Simulation summary

With HSE06, we obtain for ordered KMg0.75Zn0.25P (space group P-42m) a unit-cell volume (12 atoms) of 292.3 Å³ and a volume per atom of 24.36 Å³.
Calculations on B4PN3 (space group Pm-3m) with GFN1-xTB (tight binding) yield a conventional cell volume of 56.16 Å³ and a number of formula units Z of 1.
Calculations on cubic perovskite CsPbI3 with PBE yield a volume of the conventional unit cell (5 atoms) of 262.8 Å³.
With MACE-MPA-0 (machine-learned potential), we obtain for Mg5ZnSe6 (space group Cmmm) a cell volume (24 atoms) of 494.4 Å³.